Q: What does r2SCAN+rVV10 with HSE06 band edges give for rhombohedral InSe(0001) covered by Cr(100) (remark: this method failed a lab check: a barrier's change between two metals on one substrate)?
A: The n-type SBH is 0.77 eV and the p-type SBH is 0.35 eV.

Q: What does DFT-LDA give for GaAl4N5 [I4/m] (+0.5% uniaxial strain along [001])?
A: The computed minimum direct band gap is 3.607 eV.

Q: What does r2SCAN+rVV10 give for Li2PbSnBr6 [R3]?
A: The heat of formation is -1.23 eV per atom.

Task: estimate the r2SCAN meta-GGA result for Gd2W2O9 [P-1] (at 300 K).
Answer: median phonon mean free path for heat conduction 22 nm, median speed of heat-carrying phonons 2.4 km s⁻¹ and median lifetime of the phonons responsible for heat conduction 7.9 ps